Computed values

crystal; symmetry; functional; remark; result
ordered Zr0.75Hf0.25Si; #6; MACE-MPA-0 (machine-learned potential); -; volume of the conventional unit cell (8 atoms) 139.6 Å³
RbK2Tl3I6; #12; DFT (PBEsol); doubtful: it relaxed to a cell whose proportions differ from the given one's by over 8%; "unit cell volume (24 atoms) 1033 Å³; volume per atom 43.03 Å³"
ordered Hf0.75Ti0.25N; #65; hybrid DFT (HSE06); -; "unit cell volume 177.0 Å³; number of atoms in the cell 16; volume per atom 11.06 Å³"
L21 FeCo2Ga; -; DFT (PBEsol); -; "volume of the unit cell 179.1 Å³; number of atoms in the cell 16"
TiMo2; #227; DFT (LDA); -; "cell volume 387.1 Å³; number of atoms in the cell 24"
LaNbC2; #123; DFT (r2SCAN); -; "cell volume 59.83 Å³; number of atoms in the cell 4"
PtIr2O6; P42/mnm; DFT (r2SCAN); -; "unit cell volume (Z = 2) 193.1 Å³; volume per atom 10.73 Å³"
Mg6RuIn2; #189; DFT (PBEsol); -; "volume of the conventional unit cell 185.7 Å³; number of atoms in the cell 9"
NbCo3Ni2; #123; MACE-MPA-0 (machine-learned potential); -; "volume of the conventional unit cell (Z = 1) 73.23 Å³; volume per atom 12.20 Å³"
BaAgAl; #12; DFT (r2SCAN); -; unit-cell volume (Z = 4) 351.1 Å³
KBa2CrNbReO9; #186; DFT (r2SCAN); -; "cell volume V (30 atoms) 399.0 Å³; volume per atom 13.30 Å³"
cubic ZnIn2S4; -; DFT (PBEsol); -; "unit cell volume 1184 Å³; number of atoms in the cell 56"
Ti5C3P2; #166; SOGGA; -; "unit cell volume (hexagonal axes, Z = 3) 349.8 Å³; volume per atom 11.66 Å³"
Zr5CoPt2; #55; DFT (r2SCAN); -; "cell volume (16 atoms) 316.5 Å³; volume per atom 19.78 Å³"
SnZnSSe; #186; SCAN; -; "conventional cell volume 219.0 Å³; number of atoms in the cell 8"
K3B6O10Br; #160; HSEsol; -; "volume of the unit cell (hexagonal axes) 772.2 Å³; number of atoms in the cell 60"
LaTe3; Cmcm; PBE+D3(BJ); -; "unit cell volume 498.1 Å³; number of formula units Z 4"
beta-InSe; -; MACE-MPA-0+D3(BJ) (machine-learned potential); -; cell volume V (Z = 4) 242.8 Å³
Mg4N2Se; #166; r²SCANh; -; "unit cell volume (hexagonal axes, 21 atoms) 338.1 Å³; volume per atom 16.10 Å³"
HfNbO4; P-4m2; DFT (PBE); -; unit cell volume (6 atoms) 65.90 Å³
α-quartz SiO2; -; r²SCAN+D3(BJ)-ATM; -; "unit-cell volume 111.5 Å³; number of atoms in the cell 9; volume per atom 12.38 Å³"
Ta2O5; #59; PET-OMat-S+D3(BJ) (machine-learned potential); doubtful; cell volume (14 atoms) 196.0 Å³
L12 VRh3; -; HISS; -; "unit cell volume 52.27 Å³; number of atoms in the cell 4"
Ti4AuGa3; #123; SCAN+rVV10; doubtful: the cell may not be fully relaxed; cell volume (8 atoms) 123.4 Å³